r2SCAN+U gives Sr2CrRuO6 [P4/mmm] a ΔEf of -2.4 eV/atom.